First-principles data

GaNi6Ta (space group P4/mmm)
functional: PET-OMat-S (machine-learned potential)
ΔEf: -0.36 eV atom⁻¹

SnCe3 (space group Pm-3m)
functional: DFT (r2SCAN)
ΔEf: -0.52 eV atom⁻¹

La4YON4 (space group Cm)
functional: r²SCAN+rVV10
ΔEf: -2.01 eV atom⁻¹

FeSiB (space group C2/m)
functional: DFT (r2SCAN)
ΔEf: -0.17 eV atom⁻¹

ZnSr2BaSb2O (space group I4mm)
functional: SCAN
remark: doubtful: it includes the strain energy of another functional's geometry
ΔEf: -1.22 eV atom⁻¹

SnAs3 (space group Pmm2)
functional: vdW-DF3-opt2
ΔEf: 0.00 eV atom⁻¹

InAuGe (space group F-43m)
functional: DFT (PBEsol)
ΔEf: 0.09 eV atom⁻¹

Pt4Mg3YSb4 (space group P-43m)
functional: hybrid DFT (HSE06)
remark: doubtful: it includes the strain energy of another functional's geometry
ΔEf: -0.97 eV atom⁻¹

Ca3Mg (space group Pm-3m)
functional: DFT (LDA)
ΔEf: -0.04 eV atom⁻¹

Sn2OFI (space group Cmme)
functional: DFT (PBEsol)
ΔEf: -1.43 eV atom⁻¹

Cd7S5SeTe (space group R3m)
functional: MACE-MPA-0 (machine-learned potential)
ΔEf: -0.46 eV atom⁻¹

Sc3Se3S (space group P21/m)
functional: r²SCAN+rVV10
ΔEf: -1.99 eV atom⁻¹